First-principles data

Calculations on GdPuH2I4 (P-6m2) with r2SCAN+rVV10 yield a m*_DOS (electrons) of 5.5 m0, an effective density of states for electrons at T = 300 K of 3.3e+20 cm⁻³, an energy difference from the first conduction band to the next with the same spin of 0.13 eV, a hole DOS mass m_dh of 19 m0, an effective DOS N_v (T = 300 K) of 2.1e+21 cm⁻³ and a valence-band separation E_v1 − E_v2 within the VBM spin channel of 0.14 eV.

Calculations on the potassium lead bismuth chloride KPbBiCl6 (P-31c) with r2SCAN+rVV10 yield a m*_DOS (electrons) of 0.91 m0, an effective density of states for electrons at T = 300 K of 2.2e+19 cm⁻³, an energy difference between the first and second conduction bands of 0.03 eV, an effective hole mass of 2.5 m0, a hole DOS mass m_dh of 2.2 m0 and an effective DOS N_v (T = 300 K) of 8.4e+19 cm⁻³.

With r2SCAN+rVV10, we obtain for the rubidium calcium uranium sulfide Rb4CaU3S12 (Im-3m) a m*_DOS (electrons) of 7.0 m0, an effective density of states for electrons at T = 300 K of 4.7e+20 cm⁻³, an energy difference between the first and second conduction bands of 0.00 eV, an effective hole mass of 0.61 m0, a hole DOS mass m_dh of 3.2 m0 and an effective DOS N_v (T = 300 K) of 1.4e+20 cm⁻³.

With r2SCAN+U+rVV10, we obtain for the thallium silver manganese chloride TlAgMnCl4 (P2_1/m) a m*_DOS (electrons) of 0.55 m0, an effective density of states for electrons at T = 300 K of 1e+19 cm⁻³, an energy difference from the first conduction band to the next with the same spin of 0.41 eV, an effective hole mass of 3.1 m0, a hole DOS mass m_dh of 4.0 m0 and an effective DOS N_v (T = 300 K) of 2e+20 cm⁻³.

Calculations on the cerium zinc nitride CeZnN2 (R-3m) with DFT (r2SCAN) yield a m*_DOS (electrons) of 15 m0, an effective density of states for electrons at T = 300 K of 1.5e+21 cm⁻³, an energy difference between the first and second conduction bands of 0.19 eV, an effective hole mass of 1.3 m0, a hole DOS mass m_dh of 3.2 m0 and an effective DOS N_v (T = 300 K) of 1.4e+20 cm⁻³.

Calculations on CaY2VO6 (P1) with r2SCAN+U yield a m*_DOS (electrons) of 16 m0, an effective density of states for electrons at T = 300 K of 1.5e+21 cm⁻³, an energy difference from the first conduction band to the next with the same spin of 0.01 eV, a spin splitting between the conduction band edges of 0.71 eV, an effective hole mass of 11 m0 and a hole DOS mass m_dh of 9.9 m0.

With r2SCAN+rVV10, we obtain for C13H11ClF3NO2 (P-1) a m*_DOS (electrons) of 10 m0, an effective density of states for electrons at T = 300 K of 8e+20 cm⁻³, an energy difference between the first and second conduction bands of 0.08 eV, an effective hole mass of 10 m0, a hole DOS mass m_dh of 9.6 m0 and an effective DOS N_v (T = 300 K) of 7.5e+20 cm⁻³.

Calculations on the sodium thallium silver bromide Na2TlAgBr6 (R3) with r2SCAN+rVV10 yield a m*_DOS (electrons) of 0.48 m0, an effective density of states for electrons at T = 300 K of 8.3e+18 cm⁻³, an energy difference between the first and second conduction bands of 4.17 eV, an effective hole mass of 1.7 m0, a hole DOS mass m_dh of 5.3 m0 and an effective DOS N_v (T = 300 K) of 3.1e+20 cm⁻³.

Calculations on Rb2CeTe3O12 (R-3m) with DFT (r2SCAN) yield a m*_DOS (electrons) of 1.6 m0, an effective density of states for electrons at T = 300 K of 5.2e+19 cm⁻³, an energy difference between the first and second conduction bands of 0.16 eV, an effective hole mass of 2.3 m0, a hole DOS mass m_dh of 6.5 m0 and an effective DOS N_v (T = 300 K) of 4.1e+20 cm⁻³.

Calculations on BaCuO2Cl (Cmcm) with DFT (r2SCAN) yield a m*_DOS (electrons) of 6.9 m0, an effective density of states for electrons at T = 300 K of 4.6e+20 cm⁻³, an energy difference between the first and second conduction bands of 0.00 eV, an effective hole mass of 2.4 m0, a hole DOS mass m_dh of 3.2 m0 and an effective DOS N_v (T = 300 K) of 1.4e+20 cm⁻³.

Calculations on the cesium lead palladium bromide CsPb2PdBr8 (P-1) with r2SCAN+rVV10 yield a m*_DOS (electrons) of 4.6 m0, an effective density of states for electrons at T = 300 K of 2.5e+20 cm⁻³, an energy difference from the first conduction band to the next with the same spin of 0.15 eV, an effective hole mass of 7.9 m0, a hole DOS mass m_dh of 5.1 m0 and an effective DOS N_v (T = 300 K) of 2.9e+20 cm⁻³.

Calculations on NaEuP2O7 (P21/c) with DFT (r2SCAN) yield a m*_DOS (electrons) of 9.5 m0, an effective density of states for electrons at T = 300 K of 7.3e+20 cm⁻³, an energy difference from the first conduction band to the next with the same spin of 0.00 eV, an effective hole mass of 5.5 m0, a hole DOS mass m_dh of 9.6 m0 and an effective DOS N_v (T = 300 K) of 7.5e+20 cm⁻³.

Calculations on C14H18Cl2CrN2 (P-1) with r2SCAN+rVV10 yield a m*_DOS (electrons) of 2.3 m0, an effective density of states for electrons at T = 300 K of 8.7e+19 cm⁻³, an energy difference from the first conduction band to the next with the same spin of 0.16 eV, a spin splitting between the conduction band edges of 0.11 eV, a hole DOS mass m_dh of 13 m0 and an effective DOS N_v (T = 300 K) of 1.1e+21 cm⁻³.

Calculations on the copper chromium vanadium oxide CuCrV4O12 (C2) with r2SCAN+U yield a m*_DOS (electrons) of 6.7 m0, an effective density of states for electrons at T = 300 K of 4.3e+20 cm⁻³, an energy difference from the first conduction band to the next with the same spin of 0.01 eV, a spin splitting between the conduction band edges of 0.06 eV, an effective hole mass of 20 m0 and a hole DOS mass m_dh of 10 m0.

Calculations on the Mg-Ti-Ir compound MgTiIr2 (Fm-3m) with DFT (r2SCAN) yield a m*_DOS (electrons) of 1.0 m0, an effective density of states for electrons at T = 300 K of 2.7e+19 cm⁻³, an energy difference between the first and second conduction bands of 0.00 eV, an effective hole mass of 0.19 m0, a hole DOS mass m_dh of 0.84 m0 and an effective DOS N_v (T = 300 K) of 1.9e+19 cm⁻³.

With DFT (r2SCAN), we obtain for the lithium calcium uranium selenide Li3Ca2USe6 (C2/m) a m*_DOS (electrons) of 14 m0, an effective density of states for electrons at T = 300 K of 1.3e+21 cm⁻³, an energy difference from the first conduction band to the next with the same spin of 0.00 eV, a hole DOS mass m_dh of 25 m0, an effective DOS N_v (T = 300 K) of 3.1e+21 cm⁻³ and a valence-band separation E_v1 − E_v2 within the VBM spin channel of 0.23 eV.